[r2SCAN meta-GGA] Ca2Ge4O9 [P-1], element: Ge: average Ge 3d5/2 screening shift = 1.41 eV